When Fe₅Ga₃Ge₂ [P2₁] is calculated with r²SCAN, the conventional cell volume is 519.6 Å³ and the number of atoms in the cell is 40. When BaPt(AsO4)2 [P-3] is calculated with r²SCAN, the conventional cell volume is 168.2 Å³ and the number of atoms in the cell is 12. We ran PBE on Mg₆MnVS₈ [Fm3̄m] and found that its conventional cell volume (Z = 4) is 1119 Å³ and its volume per atom is 17.49 Å³. When LaGe [P2₁/m] is calculated with HSE06, the conventional cell volume is 107.7 Å³, the number of formula units Z is 2 and the volume per atom is 26.92 Å³. We ran r²SCAN on Sc3MgCo2 [P4/mmm] and found that its conventional cell volume (Z = 1) is 110.2 Å³. We ran PBEsol on Mn4Fe8NiPt [C2] (remark: doubtful) and found that its conventional cell volume (Z = 2) is 302.4 Å³ and its volume per atom is 10.80 Å³. We ran r²SCAN on KRh₅P₃ [Cmcm] and found that its conventional cell volume is 581.4 Å³, its number of atoms in the cell is 36 and its volume per atom is 16.15 Å³. When AgCuClBr [P3m1] is calculated with PBEsol, the conventional cell volume (Z = 1) is 93.32 Å³. We ran SOGGA11 on Fe₂InPb [Imm2] and found that its conventional cell volume is 471.4 Å³ and its number of atoms in the cell is 24. We ran LDA on SiC [P-6m2] and found that its conventional cell volume (4 atoms) is 52.80 Å³ and its volume per atom is 13.20 Å³. We ran PBEsol on Ti₂NbMoAl₄ [Pmmm] and found that its conventional cell volume (Z = 1) is 125.1 Å³. We ran r²SCAN+rVV10 on Rb₈CmO₆ [P1̄] and found that its conventional cell volume (15 atoms) is 328.9 Å³ and its volume per atom is 21.93 Å³.